Calculated properties

Ag₃TeF₈ (space group C222); PBEsol; conventional cell volume (24 atoms): 434.1 Å³
lutetium tantalate (space group I4̄m2); PBE; cell volume V (Z = 2): 172.6 Å³
NaScSe₂ (space group P6₃/mmc); PBEsol; volume of the unit cell: 181.9 Å³; number of atoms in the cell: 8
inverse perovskite Ca₃SnO; WC; volume of the conventional unit cell: 109.5 Å³; number of atoms in the cell: 5
Mg₂AlSbN₄ (space group Pmn2₁); HSE06; unit cell volume (Z = 2): 199.7 Å³
CaMgSi₃ (space group Pmn2₁); r²SCAN+D3(BJ); cell volume: 221.2 Å³; number of formula units Z: 2
Ni₂OTe (space group P2₁/m); PBE; volume of the conventional unit cell: 114.9 Å³; number of formula units Z: 2; volume per atom: 14.36 Å³
BaPbAlBiO₆ (space group F4̄3m); BLYP+D3(BJ); cell volume V: 552.2 Å³; number of atoms in the cell: 40; volume per atom: 13.80 Å³
MgLu (space group Pm3̄m); PET-OMAD-S (machine-learned potential); conventional cell volume: 49.17 Å³; number of formula units Z: 1; volume per atom: 24.58 Å³
MgGeAs2 (space group I-42d); WC; unit-cell volume (16 atoms): 404.4 Å³
γ-indium monoselenide (space group R3m); CHGNet 0.3.0+D3(BJ) (machine-learned potential); unit cell volume (hexagonal axes, 12 atoms): 349.3 Å³
Cd₃Zn₃Te₃SSe₂ (space group Cm); Stillinger-Weber (force field); cell volume: 658.8 Å³; number of formula units Z: 2
Sc3RuIr2Ga3 (space group P-62m); PET-OMAD-S (machine-learned potential); unit cell volume (9 atoms): 144.7 Å³
BaLiIn3 (space group I-4m2); PBEsol; volume of the unit cell: 278.8 Å³; number of formula units Z: 2; volume per atom: 27.88 Å³
Gd₂N₂H (space group Cm); r2SCAN; unit cell volume (Z = 4): 270.4 Å³
CdGeN2 (space group I-42d); MACE-MPA-0 (machine-learned potential); cell volume: 216.2 Å³; number of atoms in the cell: 16
Au₂GaBSi₂ (space group P6̄m2); PET-OMAD-S (machine-learned potential); cell volume V: 96.56 Å³; number of formula units Z: 1; volume per atom: 16.09 Å³
Ba₃TaTi₂O₉ (space group P4/mmm); SevenNet-l3i5 (machine-learned potential); unit cell volume: 204.0 Å³; number of formula units Z: 1
Ti₄Co₃IrSb₄ (space group P4̄3m); PBEsol; volume of the conventional unit cell: 204.9 Å³; number of atoms in the cell: 12; volume per atom: 17.07 Å³
Cu2CoSiS4 (space group Pc); HSE12s (remark: not the ground state); cell volume V (16 atoms): 295.7 Å³; volume per atom: 18.48 Å³
Ce₃OsI₃ (space group P2₁/m); r²SCAN+rVV10; cell volume: 488.2 Å³; number of formula units Z: 2; volume per atom: 34.87 Å³
hcp osmium; vdW-DF2; volume of the unit cell (2 atoms): 30.68 Å³; volume per atom: 15.34 Å³
Hf4GaGeB2 (space group P-6m2); OFR2; cell volume V: 135.5 Å³; number of atoms in the cell: 8; volume per atom: 16.94 Å³
ordered In₀.₅Ga₀.₅BN₂ (space group R3m); PET-MAD-S 1.6 (machine-learned potential); cell volume V (hexagonal axes, 24 atoms): 227.9 Å³